Calculated properties

Task: estimate the DFT (r2SCAN) result for In1 Sc1 Zn2 (No. 38).
Answer: closest Zn–Zn contact distance 2.73 Å, nearest-neighbour Sc–Zn distance 2.79 Å and nearest-neighbour Zn–In distance 2.86 Å

Q: What does DFT (r2SCAN) give for Ni5CuZn3 (P-62m)?
A: The closest Ni–Ni contact distance is 2.38 Å, the nearest-neighbour Ni–Cu distance is 2.46 Å and the nearest-neighbour Cu–Zn distance is 2.49 Å.

Q: What does r²SCAN+U+rVV10 give for Ag1 Br4 Fe1 (No. 112)?
A: The nearest-neighbour Fe–Br distance is 2.36 Å and the nearest-neighbour Ag–Br distance is 2.65 Å.

Q: What does DFT (r2SCAN) give for Al3 Nb1 Rh2 (No. 123)?
A: The nearest-neighbour Rh–Al distance is 2.56 Å and the nearest-neighbour Nb–Al distance is 2.85 Å.